First-principles data

Within r2SCAN, ScTiGa2 (P4/mmm) is found to have an ε$_{2}$^inter(3 eV) of 14 and an ε$_{2}$^inter(5 eV) of 12.